Calculated properties

Calculations on trigonal SrAg₂S₂ (P3̄m1, no. 164) with DFT-r2SCAN yield an electron Frohlich coupling of 0.869, an electron polaron binding of 25 meV, an electron polaron mass of 0.23 m_e, a hole Frohlich coupling of 1.69, a hole polaron binding of 50 meV and a hole polaron mass of 1.2 m_e. Calculations on NaEr(SO4)2 (P21/m) with DFT-r2SCAN yield an electron Frohlich coupling of 7.92, a hole Frohlich coupling of 11.7 and a mean longitudinal polar phonon of 50 meV.